Calculated properties

Formula & Symmetry & Functional & Result \\
\hline
Pd1 Ru6 & R$\bar{3}$m & SG4 & volume of the unit cell (hexagonal axes) 283.9 Å³; number of atoms in the cell 21 \\
sodium diselenide & P6$_3$/mmc & DFT (PBEsol) & volume of the unit cell (8 atoms) 198.6 Å³ \\
C$_{14}$H$_6$F$_8$Si & C2/c & r2SCAN+rVV10 & volume of the unit cell 1277 Å³; number of atoms in the cell 116 \\
Co1 In4 & Pm$\bar{3}$m & DFT-LDA & volume of the unit cell 116.1 Å³; number of formula units Z 1; volume per atom 23.21 Å³ \\
AgGaTe2 & I-42d & vdW-DF3-opt2 & volume of the unit cell 491.7 Å³; number of atoms in the cell 16 \\
Al2B3N3P2 & R3m & rev-vdW-DF2 & volume of the unit cell (hexagonal axes, Z = 3) 308.2 Å³; volume per atom 10.27 Å³ \\
Sb4 Te1 & P3m1 & r2SCAN+rVV10 & volume of the unit cell (Z = 8) 1244 Å³ \\
Nb5 Ti1 & C2/m & r2SCAN meta-GGA & volume of the unit cell (Z = 2) 214.3 Å³ \\
Ag1 K1 Mg1 Se2 & P2/c & r2SCAN meta-GGA & volume of the unit cell 277.5 Å³; number of formula units Z 2; volume per atom 27.75 Å³ \\
Mg2SiO4 & Fd-3m & MACE-MPA-0 (machine-learned potential) & volume of the unit cell (56 atoms) 546.7 Å³ \\
Al2 N4 Sc1 Y1 & P4/mmm & DFT (PBEsol) & volume of the unit cell 87.79 Å³; number of formula units Z 1 \\
Mo1 O7 Se1 Zn2 & P2$_1$ & rVV10 & volume of the unit cell (22 atoms) 315.3 Å³; volume per atom 14.33 Å³ \\
C3 N1 Ti4 & R$\bar{3}$m & r2SCAN meta-GGA & volume of the unit cell (hexagonal axes, Z = 3) 239.3 Å³ \\
Ga1 In1 S3 & P6$_3$/mmc & r2SCAN meta-GGA & volume of the unit cell (10 atoms) 211.6 Å³; volume per atom 21.16 Å³ \\
Cs2CaCd2S4 & C2/m & r2SCAN+SOC & volume of the unit cell 527.0 Å³; number of formula units Z 2 \\
indium tantalate & Cmcm & DFT (PBEsol) & volume of the unit cell (Z = 4) 354.7 Å³ \\